Calculated properties

Calculations on CsKRb2Te2 [P-3m1, trigonal] with r2SCAN yield a unit cell volume of 260.0 Å³ and a number of formula units Z of 1.
With r2SCAN, we obtain for Ti6Ga2H [P-3m1] a unit cell volume of 130.4 Å³ and a number of atoms in the cell of 9.
With r2SCAN+rVV10, we obtain for SrZnSb2 [P4/nmm, tetragonal] a unit cell volume of 219.4 Å³ and a number of atoms in the cell of 8.
Calculations on ZnGaGeN3 [P2_1, monoclinic] with r2SCAN yield a unit cell volume of 273.4 Å³ and a number of formula units Z of 4.
With r2SCAN, we obtain for BaCa2O3 [P-3m1, trigonal] a unit cell volume (Z = 1) of 96.24 Å³.
Calculations on Ti3Ga2 [P4/mbm, tetragonal] with LDA yield a unit cell volume of 154.3 Å³, a number of formula units Z of 2 and a volume per atom of 15.43 Å³.
With HSE06, we obtain for BaGeSi5N8 [Pmn2_1, orthorhombic] a unit cell volume of 367.2 Å³, a number of formula units Z of 2 and a volume per atom of 12.24 Å³.
With r2SCAN, we obtain for HfZr3GeSi [C2, monoclinic] a unit cell volume of 234.1 Å³ and a number of atoms in the cell of 12.
Calculations on Na3SI [Pm-3m] with PBE yield a unit cell volume of 150.5 Å³ and a number of atoms in the cell of 5.
Calculations on CaAc2O4 [I4/mmm, tetragonal] with r2SCAN yield a unit cell volume (14 atoms) of 239.3 Å³.
Calculations on Tl3AsSeS2 [Cm] with PBEsol yield a unit cell volume of 370.7 Å³, a number of atoms in the cell of 14 and a volume per atom of 26.48 Å³.
With WC, we obtain for KF3 [R-3m, rhombohedral] a unit cell volume (hexagonal axes, Z = 3) of 179.2 Å³.
Calculations on IrAuIn2 [Pmmm, orthorhombic] with PBEsol yield a unit cell volume of 71.77 Å³ and a number of formula units Z of 1.
Calculations on HfZn3 [Pm-3m, cubic] with optB88-vdW yield a unit cell volume (4 atoms) of 65.53 Å³.
With r2SCAN, we obtain for InAlB2Sb4 [I-42m, tetragonal] a unit cell volume (16 atoms) of 396.1 Å³ and a volume per atom of 24.76 Å³.
With r2SCAN, we obtain for SrLaTa2O3N3 [P1] a unit cell volume of 264.6 Å³ and a number of atoms in the cell of 20.